Calculations on tetragonal SrPt3B (P4mm, tetragonal) with r2SCAN yield a formation energy from the elements of -0.68 eV/atom.
Calculations on monoclinic NbMoWPt2Si6 (Cm, monoclinic) with r2SCAN+SOC yield a formation energy from the elements of -0.27 eV/atom.
Calculations on tetragonal Cu2MgGeSe4 (I-42m, tetragonal) with r2SCAN yield a formation energy from the elements of -0.58 eV/atom.
Calculations on orthorhombic ordered YGa0.5In0.5N2 (Cmmm, orthorhombic) with PET-OMAD-S (machine-learned potential) yield a formation energy from the elements of -0.82 eV/atom.
Calculations on monoclinic Au5Ga2Sn2 (C2/m, monoclinic) with r2SCAN yield a formation energy from the elements of -0.09 eV/atom.
With PET-MAD-S 1.6 (machine-learned potential), we obtain for rhombohedral ordered GeS0.25Se0.5Te0.25 (R3m, rhombohedral) a formation energy from the elements of -0.12 eV/atom.
With MS0, we obtain for orthorhombic Co2Au5Si (Pbam, orthorhombic) (remark: doubtful: it includes the strain energy of another functional's geometry) a formation energy from the elements of 0.08 eV/atom.
With LDA, we obtain for NbMoCo3Al3 (Pmm2) (remark: doubtful: it includes the strain energy of another functional's geometry) a formation energy from the elements of -0.14 eV/atom.
With r2SCAN, we obtain for CaPtInSn (C2/m) a formation energy from the elements of -0.81 eV/atom.
Calculations on orthorhombic Rb2TlAlAs2 (Ibam, orthorhombic) with r2SCAN+rVV10 yield a formation energy from the elements of -0.51 eV/atom.
With SevenNet-l3i5+D3(BJ) (machine-learned potential), we obtain for YNbO4 (P2/c) a formation energy from the elements of -3.13 eV/atom.
With r2SCAN, we obtain for orthorhombic Hf6ZrIn (Amm2, orthorhombic) a formation energy from the elements of -0.07 eV/atom.
Calculations on Cu3Zn(OH)6Cl2 (R-3m) with r2SCAN yield a formation energy from the elements of -1.03 eV/atom.
Calculations on monoclinic ordered Mo0.75W0.25SeS (Cm, monoclinic) with rev-vdW-DF2 (remark: doubtful: it includes the strain energy of another functional's geometry) yield a formation energy from the elements of -0.83 eV/atom.
Calculations on rhombohedral Zr3Pd4 (R-3, rhombohedral) with r2SCAN yield a formation energy from the elements of -0.72 eV/atom.
With r2SCAN+rVV10, we obtain for triclinic CoPaTe2 (P1, triclinic) a formation energy from the elements of -0.68 eV/atom.
Calculations on monoclinic Ce2PaUN4 (P2/m, monoclinic) with r2SCAN yield a formation energy from the elements of -1.70 eV/atom.
With r2SCAN, we obtain for tetragonal Pd5SnTe (P4/mmm, tetragonal) a formation energy from the elements of -0.40 eV/atom.
With r2SCAN+U, we obtain for orthorhombic CeU2O6 (Immm, orthorhombic) a formation energy from the elements of -3.73 eV/atom.
Calculations on trigonal Ba3FeNb2O9 (P-3m1, trigonal) with HSE06 (remark: doubtful: it includes the strain energy of another functional's geometry) yield a formation energy from the elements of -2.85 eV/atom.
With r2SCAN+U, we obtain for monoclinic Na2V(CO3)(PO4) (P21, monoclinic) a formation energy from the elements of -2.29 eV/atom.
Calculations on MgPd2Cu (P4/mmm) with r2SCAN yield a formation energy from the elements of -0.47 eV/atom.
With r2SCAN, we obtain for orthorhombic ScTi2N3 (Immm, orthorhombic) a formation energy from the elements of -2.02 eV/atom.
With r2SCAN, we obtain for hexagonal Y3Fe3Bi (P63/m, hexagonal) a formation energy from the elements of -0.25 eV/atom.